{"compound": "LaAs2", "space_group": "P21/c", "method": "r2SCAN+rVV10", "total magnetic moment [μB/formula unit]": 0.00}
{"compound": "trigonal KPbVO4 (potassium lead vanadium oxide)", "space_group": "#164", "method": "r2SCAN", "magnetic moment per formula unit [μB]": 0.00}